## Ba3HfSn2O9 (P-3m1), at 600 K
r2SCAN results
cubic forces at classical thermal displacements percent of harmonic: 20
four phonon percent of heat carrying phonons scattering: 16
tunnelling percent of conductivity: 19